[r²SCAN with HSE06 band edges] Cu10Te4S13 (Cm), interstitial H: number of singly occupied orbitals in the +1 charge state = 0.00, number of singly occupied orbitals in the 0 charge state = 1, number of singly occupied orbitals in the -1 charge state = 0.00
[r2SCAN] Ag2SiS3 (P21/c): percentage lattice strain Δa/a at 1% volume dilatation = 0.34, relative change in lattice constant b (%) for a volume expansion of 1% = 0.23, % change in c per 1% change in cell volume = 0.51
[r²SCAN+SOC] La4Pt3Zn (Pmm2), neutral vacant Pt site (site 1 of 3), 32-atom cell: mean density of states in a window of roughly ±0.4 eV centred on E_F = 0.786 states/eV per atom
[r²SCAN + spin-orbit coupling] 2H-WS2 (P63/mmc) (remark: The undoped crystal's own electrons and holes change the coefficient by 10 μV/K or more up to 10¹⁸ per cm³ at 900 K, and the second set's often at heavier doping and lower temperature too. Those values hang on the gap, and on giving electrons and holes the same relaxation time. r2SCAN usually makes a gap too narrow. HSE06 gives these bands a gap of 1.60 eV): intrinsic S at 900 K = -54 μV/K
[SevenNet-0 (machine-learned potential)] BaSiSb2O8 (C2/m): E_form = -1.88 eV atom⁻¹
[r²SCAN+rVV10 with HSE06 band edges] BaSb2Se4 (P21/c), N at the Se position, site 4e at 0.4 0.08 0.4, in the growth that favours it most (remark: further charges may be stable): ΔE_f(q = +1) with the Fermi energy at the VBM = 2.92 eV, ΔE_f(q = -1) with the Fermi energy at the VBM = 3.14 eV
[r2SCAN] CaSi2B2O8 (P-1), at 600 K: median free path ℓ of the phonons that carry heat = 2.2 nm, median v_g of heat-carrying phonons = 4.1 km s⁻¹, median τ of heat-carrying phonons = 0.64 ps
[r²SCAN+rVV10] tetragonal Co2B(110) deposited on B1 MgO(100) (remark: this method failed a lab check: work of separation): work of separation per unit area = 1.18 J m⁻²